GGA-PBEsol run on cubic InPtTi6 in No. 200 finished: lowest zone-centre optic mode frequency (negative when imaginary) = 107.2 cm-1, electron-phonon mass enhancement parameter λ = 0.550, electron mean free path at 300 K = 2.228 nm
r²SCAN run on hexagonal AlInHf4 in No. 187 finished: lowest zone-centre optic mode frequency (negative when imaginary) = 61.09 cm-1
HSE run on triclinic C30H26F8N4O2 in No. 2 finished: calculated minimum direct energy gap = 4.19 eV, calculated band gap with SOC = 4.17 eV
r2SCAN with HSE06 band edges run on Hf2ON2 in P1, Tb on Hf's site, site 1a at 0.3 0.04 0.75, in the growth that favours it most (remark: further charges may be stable) finished: formation energy in the 0 charge state with the Fermi level at the valence band maximum = 2.53 eV, formation energy in the -1 charge state with the Fermi level at the valence band maximum = 2.94 eV
HSE run on Pt3Pd in Cmmm, on the lattice of Pt3Cu finished: calculated band gap = 0.0 eV
r2SCAN + SOC run on triclinic C16H20FeLiN in No. 2 finished: SOC-induced valence-band spin splitting = 0.00 meV, spin-splitting coefficient αVB = 0.00 eV Å, conduction-electron spin splitting = 0.00 meV, linear spin-splitting coefficient of the conduction band = 0.00 eV Å
HSE06 + SOC run on orthorhombic CdHgTe2 in No. 31 finished: c-axis Seebeck coefficient αc (undoped, T = 300 K) = -697 μV K⁻¹, c-axis Seebeck coefficient αc (undoped, T = 600 K) = -339 μV K⁻¹, c-axis Seebeck coefficient αc (undoped, T = 900 K) = -224 μV K⁻¹
GGA-PBEsol run on α-trigermanium tetranitride, +2.4% biaxial strain in the (11-20) plane finished: strain energy Es = 14.49 meV/atom, avg. in-plane stress (+ = tension) = 7.642 GPa
r2SCAN+U run on Mn7SbO8(AsO4) in Imma finished: shortest As–O bond length = 1.70 Å, shortest Sb–O bond length = 1.99 Å, shortest Mn–O bond length = 2.03 Å
r²SCAN run on tetragonal SnZr2ScC in No. 123 finished: occupation n_3d per Sc atom = 1.9, Sc 3d-band center vs. EF (occupied states) = -2.43 eV, occupation n_4d per Zr atom = 3.1, Zr 4d-band center vs. EF (occupied states) = -2.61 eV, occupation n_5s per Sn atom = 1.3, Sn 5s-band center vs. EF (occupied states) = -8.47 eV
r²SCAN run on tetragonal PtYBa in No. 129 finished: enthalpy of formation = -0.8 eV per atom
r²SCAN run on tetragonal Ga3Co2 in No. 139 finished: elastic shear modulus = 65 GPa, Young modulus = 167 GPa
r2SCAN with HSE06 band edges run on scheelite-type ScVO4 in I41/a, interstitial Sc, in the growth that favours it most finished: formation energy in the +3 charge state with the Fermi level at the valence band maximum = -3.33 eV, formation energy in the +2 charge state with the Fermi level at the valence band maximum = -1.33 eV, formation energy in the +1 charge state with the Fermi level at the valence band maximum = 1.45 eV, formation energy in the 0 charge state with the Fermi level at the valence band maximum = 4.28 eV
HSE run on orthorhombic Ga2Ca2O5 in No. 46, germanium at the oxygen position (GeO) (4-fold site), 1 in 20 finished: ΔE_sub = 8.9 eV
r²SCAN run on orthorhombic Yb2LiF7 in No. 35 finished: absolute local spin moment on Yb including SOC = 0.89 Bohr magnetons
r²SCAN run on tetragonal AuW2Ti(201) in No. 131 finished: surface energy σ = 2.6 J/m²